Formula	Symmetry	Functional	Result
triclinic KGaF3	No. 2	vdW-DF2	volume of the conventional unit cell 182.4 Å³; number of formula units Z 2; volume per atom 18.24 Å³
tetragonal In2NiCu	No. 123	rMS-RPBEl	unit cell volume 63.79 Å³; number of atoms in the cell 4
orthorhombic SnSi5	No. 44	MACE-MPA-0 (machine-learned potential)	unit cell volume (12 atoms) 273.2 Å³
monoclinic NiZr2Te4	No. 12	DFT (r2SCAN)	unit cell volume (Z = 4) 831.9 Å³; volume per atom 29.71 Å³